PBE predicts that tetragonal Lu2VCrO6 (P4/mmm) (remark: another spin order may be lower) has a total magnetic moment per formula unit of 4.4 μB. r2SCAN predicts that Nb4MnRu5 (C2/m) has a total magnetic moment per formula unit of 2.75 μB. LDA predicts that USbTe (I4/mmm) (remark: another spin order may be lower) has a total magnetic moment per formula unit of 2.34 μB. PBEsol gives orthorhombic Nb12InSn3 (Pmmm) a total magnetic moment per formula unit of 0.00 μB. HSE06 gives cubic CsKMg2F6 (Fm-3m) a total magnetic moment per formula unit of 0.00 μB. HSE06 predicts that rhombohedral CuFeO2 (cuprous ferrite) (R-3) (remark: the magnetic order is undecided) has a total magnetic moment per formula unit of 0.00 μB. r2SCAN predicts that tetragonal MnCo5Ge2 (P4/mmm) has a total magnetic moment per formula unit of 10.31 μB. r2SCAN predicts that tetragonal Ni5GeTe2 (I4/mmm) has a total magnetic moment per formula unit of 0.00 μB. r2SCAN gives trigonal Li3Co2Ga4 (P-3m1) a total magnetic moment per formula unit of 0.00 μB. PBEsol predicts that rhombohedral PZO (R3m) has a total magnetic moment per formula unit of 0.00 μB. r2SCAN gives rhombohedral NH4I7 (R3m) a total magnetic moment per formula unit of 0.00 μB. r²SCANh predicts that monoclinic Ba12Sr4Ti15SiO48 (Cm) has a total magnetic moment per formula unit of 0.00 μB. r2SCAN predicts that Sc2BiCoO6 (Cc) has a total magnetic moment per formula unit of 0.00 μB. r2SCAN gives BaTiAs2 (P21/m) a total magnetic moment per formula unit of 0.00 μB. r2SCAN gives AlVO4 (Cmm2) a total magnetic moment per formula unit of 0.00 μB. r2SCAN gives monoclinic La2NiMoO6 (P2_1/c) a total magnetic moment per formula unit of 0.00 μB. r²SCAN+rVV10 gives trigonal ZrMo2O8 (zirconium molybdate) (P-3m1) a total magnetic moment per formula unit of 0.00 μB. PBEsol gives tetragonal IrCo2NiCu4 (P4/mmm) (remark: another spin order may be lower) a total magnetic moment per formula unit of 4.19 μB. r²SCAN+rVV10 predicts that tetragonal ZrTiTe (P4/nmm) has a total magnetic moment per formula unit of 0.00 μB. r²SCAN+rVV10 gives CsGaS2-mC16 a total magnetic moment per formula unit of 0.00 μB. r2SCAN gives orthorhombic UVP (Pnma) a total magnetic moment per formula unit of 1.25 μB. r2SCAN predicts that tetragonal Be2SiO4 (beryllium silicate) (I-4) has a total magnetic moment per formula unit of 0.00 μB. r²SCAN+U predicts that zircon-type yttrium chromate(V) has a total magnetic moment per formula unit of 1.00 μB. PBE predicts that tetragonal Pt2Cu (I4/mmm) has a total magnetic moment per formula unit of 0.00 μB.